First-principles data

| crystal | symmetry | method | result |
|---|---|---|---|
| SrPd2BiP | No. 107 | PET-OMat-S (machine-learned potential) | volume of the unit cell 223.0 Å³; number of formula units Z 2 |
| Ca2Mg4PdPt3 | No. 38 | PET-OMat-S (machine-learned potential) | volume of the unit cell (Z = 2) 421.3 Å³; volume per atom 21.06 Å³ |
| MnNp3N6 | Cmc21 | DFT (r2SCAN) | volume of the unit cell 540.4 Å³; number of atoms in the cell 40 |
| Na4Pd3Ge4 | No. 128 | r2SCAN+rVV10 | volume of the unit cell (Z = 2) 422.4 Å³; volume per atom 19.20 Å³ |